[DFT (PBEsol)] CuNa4KO2Se [P4/mmm], -1.5% uniaxial strain along [001]: lowest optical-branch frequency at the BZ center (negative for an imaginary mode) = 70.43 cm⁻¹, orientationally averaged electronic relative permittivity εr,∞ = 3.642, mean long-wavelength refractive index = 1.909
[DFT (PBEsol)] β-hafnium molybdate [C2/c], -1.5% uniaxial strain along [100]: atomic volume = 13 Å3/atom
[r2SCAN meta-GGA] GaZn4Au3 [P4/mmm]: ρλ along the worst axis = 15.6 ×10⁻¹⁶ Ω m²
[r2SCAN meta-GGA] Zn6Ba2Si3 [P-62m]: EFG tensor eigenvalue Vzz for Ba = 0.18 ×10²¹ V/m², Ba quadrupolar asymmetry parameter ηQ = 0.00, Ba quadrupolar coupling constant CQ (absolute value) = 1.03 MHz, maximum barium nuclear quadrupole resonance (NQR) frequency = 0.513 MHz, EFG tensor eigenvalue Vzz for Si = -1.91 ×10²¹ V/m², Si quadrupolar asymmetry parameter ηQ = 0.51